{"compound": "In0.1875Al0.5Ga0.3125As0.5625P0.4375/In0.1875Ga0.8125As interface, coherently strained to (001)-oriented GaAs", "method": "HSE06 + SOC", "CBM of In0.1875Ga0.8125As relative to In0.1875Al0.5Ga0.3125As0.5625P0.4375 [eV]": -0.419, "VBM of In0.1875Al0.5Ga0.3125As0.5625P0.4375 relative to In0.1875Ga0.8125As [eV]": -0.541, "calculated E_g(In0.1875Al0.5Ga0.3125As0.5625P0.4375) [eV]": 1.994, "calculated E_g(In0.1875Ga0.8125As) [eV]": 1.035}
{"compound": "Ba3MnS5", "space_group": "I4/mcm", "method": "r²SCAN+rVV10", "hull distance [meV atom⁻¹]": 51, "cohesion energy [eV atom⁻¹]": 4.72, "D_calc [g/cm^3]": 4.34}
{"compound": "hexagonal TaCoB4", "space_group": "P6/mmm", "method": "r2SCAN meta-GGA", "intraband plasma frequency [eV]": 3.07, "Fermi-surface rms average of v_F [×10⁵ m/s]": 4.21, "ρλ [×10⁻¹⁶ Ω m²]": 25.2, "smallest intraband plasma frequency [eV]": 2.74, "maximum plasma frequency [eV]": 3.64, "figure of merit ρλ along the optimal transport axis [×10⁻¹⁶ Ω m²]": 17.9}
{"compound": "CuAu-type InGaAs2", "system": "carbon–zinc defect pair (C_As–Zn_Ga), compositionally ordered alloy", "method": "HSE06 hybrid DFT", "total magnetic moment in charge state -2 [Bohr magnetons]": 0}
{"compound": "orthorhombic IrPd5Zn6", "space_group": "Cmmm", "method": "r2SCAN meta-GGA", "atomic volume [Å3/atom]": 14}
{"compound": "monoclinic LaWBO6", "space_group": "P21", "system": "holes", "method": "HSE06 + SOC", "(PF/τ)_max (300 K) [×10¹⁰ W/(m K² s)]": 19, "(PF/τ)_max (600 K) [×10¹⁰ W/(m K² s)]": 36, "(PF/τ)_max (900 K) [×10¹⁰ W/(m K² s)]": 43}
{"compound": "Hf3Nb3Pd2", "space_group": "Immm", "method": "r²SCAN+SOC", "remark": "doubtful: the cell and its end members may not have kept one structure", "ΔH_mix relative to Nb3Pd (Cmmm) and Hf3Pd (Cmmm) [meV atom⁻¹]": 45.58}
{"compound": "orthorhombic YAgGa2", "space_group": "Pnma", "method": "r2SCAN meta-GGA", "CIELAB lightness": 81, "CIE a*": 0.00, "b* value": -2, "C* (CIELAB color)": 2}
{"compound": "monoclinic Au6InGa2", "space_group": "C2/c", "method": "r2SCAN meta-GGA", "Bader partial charge averaged over Au sites [e]": -0.38, "Bader partial charge averaged over In sites [e]": 0.83, "Bader partial charge averaged over Ga sites [e]": 0.74}
{"compound": "tetragonal dicobalt boride", "space_group": "I4/mcm", "system": "(001) biaxial strain, ε = +0.8%", "method": "PBEsol+DMFT", "largest paramagnetic-state d-shell local moment at long times [Bohr magnetons]": 0.463, "maximum instantaneous local moment of a d shell [Bohr magnetons]": 1.498, "quasiparticle mass enhancement": 1.792}
{"compound": "C15 MgZn2", "space_group": "Fd-3m", "method": "r2SCAN meta-GGA", "magnetic moment [μB per atom]": 0.0}
{"compound": "YScGaAl", "space_group": "F-43m", "method": "r2SCAN meta-GGA", "NN Sc–Ga separation [Å]": 3.01, "NN Y–Al separation [Å]": 3.01, "NN Y–Ga separation [Å]": 3.01}
{"compound": "orthorhombic Tl2AgSrCl5", "space_group": "Cmc21", "method": "r²SCAN+rVV10", "Tl 6s electron count per atom (filled states)": 2.0, "mean energy of the filled thallium 6s states measured from the valence band edge [eV]": -3.25, "Tl 6p electron count per atom (filled states)": 0.8, "Ag 4d electron count per atom (filled states)": 9.9, "mean energy of the filled silver 4d states measured from the valence band edge [eV]": -1.67, "Cl 3p electron count per atom (filled states)": 5.6}
{"compound": "cubic Ba2YPdO6", "space_group": "Fm-3m", "method": "r2SCAN meta-GGA", "NN Pd–O separation [Å]": 1.97, "NN Y–O separation [Å]": 2.20, "NN Ba–O separation [Å]": 2.95}
{"compound": "orthorhombic Mn2SeTe", "space_group": "Pmmn", "system": "(001) biaxial strain, ε = +2%", "method": "PBEsol+DMFT", "remark": "not the ground state", "largest paramagnetic-state d-shell local moment at long times [Bohr magnetons]": 4.440, "maximum instantaneous local moment of a d shell [Bohr magnetons]": 4.485}
{"compound": "orthorhombic NaAuThSe3", "space_group": "Cmcm", "method": "r²SCAN+rVV10", "⟨V_Bader⟩(Na) [Å³]": 10.5, "⟨V_Bader⟩(Au) [Å³]": 24.1, "⟨V_Bader⟩(Th) [Å³]": 21.2, "⟨V_Bader⟩(Se) [Å³]": 32.7}